First-principles data

When Hf3Ti3Al6C10 (P-3m1, No. 164) is calculated with DFT-PBEsol, the cell volume V is 246.2 Å³ and the number of formula units Z is 1.
When YNiAuZn (R3m, No. 160) is calculated with DFT-HSE06, the conventional cell volume (hexagonal axes, 12 atoms) is 221.3 Å³.
We ran DFT-r2SCAN on strontium lanthanum aluminate (I4mm, No. 107) and found that its conventional cell volume is 177.4 Å³ and its number of formula units Z is 2.
We ran MS1 on CaAsP2 (P-1, No. 2) and found that its unit cell volume is 173.2 Å³ and its number of formula units Z is 2.
We ran DFT (LDA) on yttrium tantalate (P-4m2, No. 115) and found that its cell volume V is 65.60 Å³ and its number of atoms in the cell is 6.
When Cr3Pd7 (C2/m, No. 12) is calculated with DFT-r2SCAN, the conventional cell volume is 295.0 Å³ and the number of formula units Z is 2.
We ran DFT-PBE on DyCr2C2 (C2/c, No. 15) and found that its volume of the conventional unit cell is 241.8 Å³, its number of atoms in the cell is 20 and its volume per atom is 12.09 Å³.
When Mn4AlSnGe (P4/nmm, No. 129) is calculated with DFT-r2SCAN, the unit cell volume (Z = 2) is 222.3 Å³ and the volume per atom is 15.88 Å³.
When rock-salt InN (Fm-3m) is calculated with DFT-r2SCAN, the unit cell volume is 101.4 Å³, the number of atoms in the cell is 8 and the volume per atom is 12.67 Å³.
When dihafnium nitride (Pnnm, No. 58) is calculated with r²SCAN+D3(BJ)-ATM, the unit cell volume is 91.31 Å³, the number of atoms in the cell is 6 and the volume per atom is 15.22 Å³.
We ran r²SCAN+U+rVV10 on NiMnBr4 (P2_12_12, No. 18) and found that its unit-cell volume (12 atoms) is 293.2 Å³.
When AlB2-type titanium diboride (P6/mmm, No. 191) is calculated with DFT-r2SCAN, the unit cell volume (Z = 1) is 25.53 Å³.
We ran DFT-HSE06 on K2ZnCdAs2 (P-4m2, No. 115) and found that its volume of the unit cell is 157.6 Å³ and its number of formula units Z is 1.
We ran DFT-HSE06 on WTaTiC3 (P-6, No. 174) and found that its cell volume V is 64.74 Å³ and its number of atoms in the cell is 6.
We ran WC on KGeO6I (P312, No. 149) and found that its unit-cell volume is 138.1 Å³, its number of atoms in the cell is 9 and its volume per atom is 15.35 Å³.
We ran DFT (LDA) on Cd5ZnO6 (P-3m1, No. 164) and found that its cell volume (Z = 1) is 144.7 Å³ and its volume per atom is 12.06 Å³.
We ran DFT-r2SCAN on ZrW2AlC2 (P6_3/mmc, No. 194) and found that its unit cell volume is 156.8 Å³, its number of formula units Z is 2 and its volume per atom is 13.06 Å³.
We ran MS-PBEl on iron(II) sulfide (P6_3/mmc, No. 194) and found that its unit cell volume (4 atoms) is 50.04 Å³.
When RbMn2RuO6 (C2/m, No. 12) is calculated with DFT-r2SCAN, the conventional cell volume is 500.0 Å³, the number of formula units Z is 4 and the volume per atom is 12.50 Å³.
We ran DFT-r2SCAN on CsO3Br (R3m, No. 160) and found that its volume of the conventional unit cell (hexagonal axes) is 301.0 Å³ and its number of atoms in the cell is 15.
When cubic titanium trifluoride is calculated with DFT-PBE, the cell volume V is 61.44 Å³ and the number of formula units Z is 1.
When MnNi6Rh2 (C2/m, No. 12) is calculated with DFT-r2SCAN, the volume of the conventional unit cell is 210.8 Å³ and the number of formula units Z is 2.
When ZnNi2O4 (Fd-3m, No. 227) is calculated with CHGNet 0.3.0 (machine-learned potential), the unit cell volume is 577.3 Å³ and the number of atoms in the cell is 56.
We ran rev-vdW-DF2 on CdZn5STe5 (Cm, No. 8) and found that its conventional cell volume is 691.8 Å³ and its number of formula units Z is 2.
When UPdSn (P6_3/mmc, No. 194) is calculated with DFT-r2SCAN, the cell volume (6 atoms) is 125.5 Å³.
When ZnHg2Te3 (Cmc21) is calculated with DFT-PBEsol, the unit cell volume is 772.4 Å³, the number of formula units Z is 4 and the volume per atom is 32.18 Å³.
We ran DFT-r2SCAN on ZrTiS4 (P-4m2, No. 115) and found that its cell volume V is 117.5 Å³, its number of atoms in the cell is 6 and its volume per atom is 19.58 Å³.
We ran DFT-r2SCAN on Zn4Pd2GaAl (P-6m2, No. 187) and found that its conventional cell volume (8 atoms) is 123.3 Å³ and its volume per atom is 15.42 Å³.
When HfVW (P3m1, No. 156) is calculated with DFT-r2SCAN, the volume of the conventional unit cell is 50.50 Å³ and the number of atoms in the cell is 3.
We ran PBE+D3(BJ) on indium monotelluride (P-6m2, No. 187) and found that its unit cell volume (Z = 4) is 279.9 Å³.
We ran PET-OMat-S (machine-learned potential) on GaAl2P3 (P3m1, No. 156) and found that its cell volume is 125.3 Å³ and its number of atoms in the cell is 6.
When In4NSb3 (R3m, No. 160) is calculated with DFT-HSE06, the unit cell volume (hexagonal axes, Z = 3) is 717.0 Å³.